First-principles data

crystal, space group, theory, remark, result
orthorhombic Mg2Ag5In, No. 55, r2SCAN meta-GGA, -, magnetic moment 0.00 μB/formula unit
trigonal LiPdP, No. 164, r2SCAN meta-GGA, -, total spin moment per formula unit 0.00 μB
FeCo3Ge, Cmcm, HSE06 hybrid DFT, -, net magnetic moment 7.82 μB per formula unit
orthorhombic DyMoB4, No. 55, DFT (PBEsol), other calculations of this phase find no net moment, magnetic moment 4.93 μB per formula unit
Na8PdGa, P4/nmm, r2SCAN meta-GGA, -, net magnetic moment 0.00 μB per formula unit
tetragonal Sc3CoZn2, No. 123, HISS, -, magnetic moment 0.35 μB per formula unit
La3ZnAlSeS6, P21, r2SCAN+rVV10, -, net magnetic moment 0.00 μB/formula unit
Sr4BiSbO, I4mm, r2SCAN meta-GGA, -, net moment per formula unit 0.00 μB